Q: What does r2SCAN+rVV10 shifted to the HSE06 gap give for KSr₂YBr₈ (P2/m, monoclinic)?
A: The optical absorption edge at 1 μm⁻¹ (direct transitions only) is 5.39 eV, the calculated E_onset − Eg is 0.05 eV, the optical absorption edge at 10 μm⁻¹ (direct transitions only) is 5.68 eV, the direct absorption coefficient at 589 nm is 0.00 per μm and the maximum theoretical PV efficiency for a 0.5-micrometer-thick absorber (direct absorption only) is 0.0 %.

Task: estimate the r2SCAN with HSE06 band edges result for a Si monovacancy in Ho₂Si₄CN₆ (P2₁/c, monoclinic) (site 4e at 0.18 0.23 0.66) (remark: further charges may be stable).
Answer: zero-phonon transition energy for electron capture by the q = -2 defect 2.35 eV, structural relaxation energy after a defect of charge -2 captures an electron 0.77 eV, average phonon energy ⟨ħω⟩ for electron trapping at a defect of charge -2 59 meV, lower bound on the Huang–Rhys factor S for electron capture in charge state -2 13.0, classical energy barrier to non-radiative electron capture by the defect in charge state -2 0.82 eV and vertical emission energy for radiative electron capture by the -2 state 1.59 eV

Task: estimate the GGA-PBEsol result for a C atom occupying an As lattice site in Fr₃Cu₃As₂ (R3̄m, rhombohedral) (1 in 8).
Answer: energy of substitution 3.50 eV

Q: What does r2SCAN with HSE06 band edges give for a Li atom occupying a Be lattice site in zinc-blende beryllium telluride (in the growth that favours it most)?
A: The formation energy in the 0 charge state with the Fermi level at the valence band maximum is 1.36 eV and the formation energy in the -1 charge state with the Fermi level at the valence band maximum is 1.49 eV.

Task: estimate the r²SCAN result for a Cl interstitial defect in a-O₅₇.₁₄Al₂₈.₅₇Mg₁₄.₂₉ (mean over sites) (remark: the same calculation in HSE06 failed its lab check; a learned potential made the glass).
Answer: (+1/0) charge transition level above the VBM 0.48 eV, (0/-1) charge transition level above the VBM 0.47 eV and (+1/-1) charge transition level above the VBM 0.48 eV

Task: estimate the r²SCAN result for CoIr₅ (C2/m, monoclinic).
Answer: modulus of rigidity (G) 207 GPa, E 515 GPa, Poisson ratio (ν) 0.24, mass per unit volume 20.5 g/cm3, bulk modulus 335 GPa and universal anisotropy index A^U 0.26

Q: What does r²SCAN give for a Ca₃Al₂P₄(001) slab (C2/c, monoclinic) (a half-occupied layer of Ca termination above Al, from the bulk band edges)?
A: The surface ionisation energy is 3.87 eV.

Task: estimate the r2SCAN+rVV10 result for Ti(0001) on HfO2(210) (polar orthorhombic hafnia structure).
Answer: equilibrium interfacial distance d0 1.34 Å

Task: estimate the r²SCAN result for Rb₂AgZnF₆ (I4/mmm, tetragonal).
Answer: magnetic moment per atom 0.00 μB per atom

Task: estimate the r²SCAN result for La₃CrS₆ (Pnnm, orthorhombic).
Answer: formation energy -2.14 eV atom⁻¹

Q: What does r2SCAN+rVV10 give for Ba2AgPuS5 (Cmc21)?
A: The Vzz at the Ag nucleus is 4.49 ×10²¹ V/m² and the EFG asymmetry parameter η at the Ag site is 0.30.

Q: What does r2SCAN+rVV10 give for Rb₂TaNiS₄ (Fddd, orthorhombic)?
A: The electron band mass is 9.10 m_0.

Task: estimate the r²SCAN result for Hf₃Mn₂Ag (P4/mmm, tetragonal).
Answer: calculated band gap 0.00 eV

Task: estimate the HSE result for Rb₂GeBr₃Cl₂I (Cm, monoclinic) (Cm order with 60% unlike pairs).
Answer: threshold energy for strong absorption (10 per micrometer) 2.327 eV, R at 589 nm 14.81 %, refractive index at 589 nm 2.230, extinction coefficient κ (λ = 589 nm) 0.193, refractive index at 193 nm 2.494 and extinction coefficient κ (λ = 193 nm) 1.028

Q: What does r2SCAN shifted to the HSE06 gap+SOC give for Rb₂TlBi (P2₁/m, monoclinic)?
A: The long-wavelength refractive index is 4.11, the high-frequency dielectric constant is 16.9, the refractive index at 589 nm is 2.51, the long-wavelength birefringence is 2.584, the birefringence Δn at 589 nm is 1.102 and the optical absorption edge at 1 μm⁻¹ (direct transitions only) is 0.32 eV.

Q: What does r2SCAN shifted to the HSE06 gap give for HfZrGe₂O₈ (I4̄m2, tetragonal)?
A: The long-wavelength refractive index is 1.94, the high-frequency dielectric constant is 3.75, the refractive index at 589 nm is 1.97, the long-wavelength birefringence is 0.083, the birefringence Δn at 589 nm is 0.086 and the Abbe number (νd) is 48.

Task: estimate the r²SCAN result for Ca₃Zr₂SnN₆ (C2/m, monoclinic).
Answer: bandgap pressure coefficient αP -1.6 meV/GPa, calculated bandgap volume deformation potential αV 0.27 eV, calculated dE_g^dir/d ln V -0.16 eV and bulk modulus 167 GPa

Task: estimate the r²SCAN result for CeHf₇O₁₆ (P1̄, triclinic).
Answer: elastic tensor component C11 353 GPa, elastic tensor component C12 168 GPa, elastic tensor component C13 154 GPa, elastic tensor component C22 351 GPa, elastic tensor component C23 167 GPa and elastic tensor component C33 255 GPa

Q: What does r²SCAN give for Sc2AuSe (Cmcm)?
A: The width of the hyperbolic region is 0.00 eV and the average interband dielectric loss factor ε″ over the 800–2500 nm band is 26.

Task: estimate the PBEsol+SOC result for D019 MoIr₃.
Answer: average DOS within approximately ±0.4 eV of the Fermi level 0.645 states/eV per atom

Task: estimate the r²SCAN result for Hf₃Pd₅ (P4/mmm, tetragonal).
Answer: V/N 17.2 A^3/atom

Task: estimate the r2SCAN+rVV10 with HSE06 band edges result for interstitial H in AgIn2AsS2 (I-4m2).
Answer: (+1/0) charge transition level above the VBM 0.79 eV and (+1/0) charge transition level below the CBM 0.01 eV

Task: estimate the r²SCAN result for FrTmO₂ (P6₃/mmc, hexagonal).
Answer: effective mass of holes in the a–b plane 2.6 m_0 and hole effective mass along the c axis 0.58 m_0

Task: estimate the r²SCAN result for VCuSi₂ (P4/nmm, tetragonal).
Answer: ε2^inter(3 eV) 17 and ε2^inter(5 eV) 17